First-principles data

[DFT (PBEsol)] ScGaSb2S6 [Pm]: unit cell volume = 237.7 Å³, number of atoms in the cell = 10, volume per atom = 23.77 Å³
[DFT (PBE)] InAlNSb [P3m1]: cell volume (Z = 1) = 89.02 Å³
[PET-MAD-S 1.6 (machine-learned potential)] Ti7AlN2 [Fm-3m]: volume of the unit cell = 566.8 Å³, number of atoms in the cell = 40
[r2SCAN+U+rVV10] Sr2CuF6 [Cmce]: conventional cell volume = 528.1 Å³, number of atoms in the cell = 36
[MACE-MPA-0 (machine-learned potential)] PdIn [Pm-3m]: unit-cell volume (Z = 1) = 35.67 Å³
[rigid-ion Morse (force field)] manganese(II) orthogermanate [Pbam] (remark: not the ground state): cell volume = 148.0 Å³, number of atoms in the cell = 14, volume per atom = 10.57 Å³
[BEEF-vdW] NbAgNi4 [F-43m]: unit cell volume (Z = 4) = 311.8 Å³
[DFT (PBE)] Co2PtPd [Pmmm]: volume of the conventional unit cell = 53.61 Å³, number of atoms in the cell = 4
[r2SCAN+rVV10] CsAg2VSe4 [Ama2]: volume of the conventional unit cell (32 atoms) = 930.2 Å³
[SevenNet-0 (machine-learned potential)] rock salt ferrous oxide: cell volume V (Z = 4) = 84.19 Å³
[r2SCAN+rVV10] SrSn3Te4 [R-3m]: unit cell volume (hexagonal axes) = 1592 Å³, number of atoms in the cell = 48
[DFT (PBEsol)] AuCu3-type Pd3Mg: cell volume = 59.71 Å³, number of atoms in the cell = 4, volume per atom = 14.93 Å³
[r2SCAN meta-GGA] BaSrCa2Te4 [P4/nmm]: unit cell volume (16 atoms) = 591.7 Å³, volume per atom = 36.98 Å³
[r2SCAN meta-GGA] Zn2ZrO4 [C2/m]: unit cell volume = 181.7 Å³, number of formula units Z = 2
[HSE06 hybrid DFT] Zn2LaBiO6 [R-3]: unit cell volume (hexagonal axes) = 426.4 Å³, number of atoms in the cell = 30, volume per atom = 14.21 Å³
[DFT (PBEsol)] LaPtSn [P-62m]: volume of the unit cell = 208.3 Å³, number of formula units Z = 3, volume per atom = 23.14 Å³
[r2SCAN+rVV10] TlPbTe2Br2 [P4mm]: unit cell volume (6 atoms) = 188.9 Å³, volume per atom = 31.49 Å³
[SevenNet-l3i5 (machine-learned potential)] InAlO3 [Pm-3m]: cell volume = 51.33 Å³, number of atoms in the cell = 5
[OFR2] LaTaGe [P4/nmm]: cell volume (6 atoms) = 136.8 Å³
[vdW-DF3-opt1] Zr3Ti3CoSe2 [P-62m]: volume of the conventional unit cell = 151.7 Å³, number of atoms in the cell = 9
[SevenNet-0 (machine-learned potential)] La4Ni4Ge2AsP [Imm2]: volume of the conventional unit cell = 497.2 Å³, number of atoms in the cell = 24
[r2SCAN meta-GGA] ZnBe3Te4 [P-43m]: volume of the unit cell (Z = 1) = 192.9 Å³, volume per atom = 24.11 Å³
[HSE06 hybrid DFT] BaCaTi2O6 [Amm2]: unit-cell volume = 243.6 Å³, number of formula units Z = 2
[DFT (PBEsol)] AlSn15O32 [Fmmm]: volume of the unit cell (192 atoms) = 2306 Å³
[r2SCAN meta-GGA] Ga2AlTe4 [I-42m] (remark: doubtful: it relaxed to a cell whose proportions differ from the given one's by over 8%): unit-cell volume = 454.6 Å³, number of formula units Z = 2
[r2SCAN+rVV10] zirconium(IV) sulfide [R-3m]: conventional cell volume (hexagonal axes, 9 atoms) = 225.4 Å³
[r2SCAN meta-GGA] PtGeO4 [I41md]: unit cell volume = 243.4 Å³, number of formula units Z = 4
[HSE06 hybrid DFT] ZrV5Au2 [P-4m2]: volume of the unit cell (8 atoms) = 122.5 Å³, volume per atom = 15.31 Å³
[r2SCAN meta-GGA] ZnC4O4 [I-4]: unit cell volume = 216.7 Å³, number of atoms in the cell = 18
[MACE-MPA-0 (machine-learned potential)] TiRh4Al3 [I4/mmm]: cell volume = 222.0 Å³, number of formula units Z = 2, volume per atom = 13.88 Å³
[DFT (PBEsol)] In5AlAs3P3 [P3m1]: conventional cell volume (12 atoms) = 310.1 Å³
[r2SCAN+rVV10] RbBiCr2O8 [C2/m]: unit cell volume (24 atoms) = 410.9 Å³, volume per atom = 17.12 Å³